{"compound": "Ba3Sc2O5F2", "space_group": "I4/mmm", "system": "holes", "method": "r2SCAN + spin-orbit coupling", "Seebeck coefficient at 900 K (doping 1e+18 per cm³) [μV/K]": 774, "Seebeck coefficient at 900 K (doping 1e+19 per cm³) [μV/K]": 576, "Seebeck coefficient at 900 K (doping 1e+20 per cm³) [μV/K]": 378, "Seebeck coefficient at 900 K (doping 1e+21 per cm³) [μV/K]": 193}
{"compound": "Pb8S5SeTe2", "space_group": "P2/m, No. 10", "method": "optB88-vdW", "remark": "doubtful", "hole mass (harmonic mean over directions) [m_e]": 0.120}